Task: estimate the r2SCAN result for a neutral Mg vacancy in TbMgNi (space group Cmcm) (Mg-rich).
Answer: unrelaxed formation energy 1.46 eV and change of net moment without 4f moments 0.0 μB